Calculated properties

At the SOGGA level, Ti2ZnN MAX phase shows a cell volume V of 101.5 Å³ and a number of formula units Z of 2.
According to AM05, MgSnTa2O8 (Amm2) has a unit cell volume (Z = 2) of 331.3 Å³.